Ni₅Si (#65)
functional: DFT-LDA
net moment per formula unit: 0.00 μB

Cr₂MgSe₄ (#227)
functional: LAK
net moment: 6.00 μB/formula unit

V₂FeO₆ (#15)
functional: r²SCAN+U
net moment per formula unit: 0.00 μB

Na6CoSi2O8 (P-1)
functional: PBE+U
remark: another spin order may be lower
net magnetic moment: 2.99 μB/formula unit